Formula  Symmetry  Functional  Spectral position of the reflectivity minimum [nm]  Reflectivity at the dip [%]
V3Mn4Fe  P4/mmm, no. 123  r²SCAN  600  46
C16 Zr2Rh  -  r²SCAN  660  57